With r2SCAN+U fit to orders, we obtain for FeO2Rb (#33) (transition: Néel) a MFA antiferromagnetic transition temperature T_N by energy-mapping analysis of 1329 K, a Curie–Weiss temperature Θ_CW from exchange parameters fitted to magnetic orderings of -1410 K, a magnon band width W_mag (fit to spin configurations) of 136 meV and a spin-wave velocity v_sw from exchange constants fitted to different magnetic orders of 43.3 km s⁻¹.